DFT results

TiIrO4 (titanium iridium oxide) [P21/c]; PET-OMat-S (machine-learned potential); cell volume V (Z = 2) 130.9 Å³
Cd3InSe4 (cadmium indium selenide) [I-42m]; DFT-r2SCAN; cell volume V 481.0 Å³; number of formula units Z 2; volume per atom 30.06 Å³